Calculated properties

We ran r2SCAN+rVV10 on a-Sb53Te28S19 (remark: a learned potential made the glass; its conductivities tend to be high) and found that its Cahill minimum lattice thermal conductivity at 300 K is 0.26 W/mK, its Cahill minimum lattice thermal conductivity κ_min at high temperature is 0.27 W/mK, its longitudinal acoustic velocity is 2.34 km s⁻¹ and its shear wave speed is 1.27 km s⁻¹. We ran r2SCAN+rVV10 on a-Ge48Se38Te14 (remark: a learned potential made the glass; its conductivities tend to be high) and found that its Cahill minimum lattice thermal conductivity at 300 K is 0.34 W/mK, its Cahill minimum lattice thermal conductivity κ_min at high temperature is 0.34 W/mK, its longitudinal acoustic velocity is 2.69 km s⁻¹ and its shear wave speed is 1.48 km s⁻¹.